Simulation summary

Rb2InLaI6 (R3), external pressure of 1 GPa
functional: DFT (LDA)
remark: without LO-TO splitting
maximum zone-center phonon frequency (no LO-TO splitting): 144 cm-1

Ba4InSbO8 (Cmmm), conduction-band electrons
functional: HSE06+SOC
thermopower at 300 K for a doping level of 1e+18 cm⁻³: -372 μV/K
thermopower at 300 K for a doping level of 1e+19 cm⁻³: -184 μV/K
thermopower at 300 K for a doping level of 1e+20 cm⁻³: -55 μV/K

C4H8F4O2Te (C2/c)
functional: r2SCAN+rVV10
occupation n_5s per Te atom: 1.6
normalized first moment of the occupied Te 5s projected density of states about the VBM: -8.99 eV
occupation n_5p per Te atom: 1.5
normalized first moment of the occupied Te 5p projected density of states about the VBM: -5.95 eV
occupation n_2p per F atom: 5.6
normalized first moment of the occupied F 2p projected density of states about the VBM: -4.47 eV

Mg3Ga12Al (P4/mmm)
functional: DFT-r2SCAN
shear modulus G: 15.3 GPa
E-modulus: 42.4 GPa
Poisson's ratio ν: 0.38
ρ_calc: 5.51 g cm⁻³
bulk modulus (K): 60.3 GPa
A^U: 0.08

Sc3Co2 (C2/m)
functional: DFT-r2SCAN
remark: metallic, and in good metals electrons carry most of the heat
ratio of bulk modulus to shear modulus: 2.46
compressional wave velocity: 4.88 km/s
shear wave velocity: 2.50 km/s
mean sound velocity vm: 2.80 km/s
Debye temp.: 318 K
minimal lattice thermal conductivity (k_min): 0.80 W/(m·K)

HfB12(001) slab (Fm-3m), 11.0 Å thick film
functional: DFT-HSE06
remark: doubtful: it includes the strain energy of another functional's geometry
surface energy σ: 4.14 J/m²

Ba6PtTi5O18 (P3m1)
functional: DFT-r2SCAN
ρ_calc: 6.41 g cm⁻³
energy relative to the most stable decomposition products: -5 meV atom⁻¹
crystal binding energy relative to isolated atoms: 6.22 eV/atom

In2Sn2Te5 (C2/m)
functional: r2SCAN+rVV10
theoretical Eg^dir: 0.16 eV
theoretical energy gap including spin-orbit interaction: 0.11 eV